Calculated properties

| formula | symmetry | case | method | remark | computed photodiode Eg [eV] |
|---|---|---|---|---|---|
| Dy3GaO6 | Cmc21, orthorhombic | wavelength: 213, thickness: 1200, diameter: 40, bias: 3, gap: HSE06, bands: semilocal, electron mobility: 50, hole mobility: 2 | HSE06, without spin-orbit coupling | with an input set by hand; 4f levels left out | 5.33 |
| Y3AlO6 | Cmc21, orthorhombic | - | HSE06, with r²SCAN's spin-orbit correction | - | 6.10 |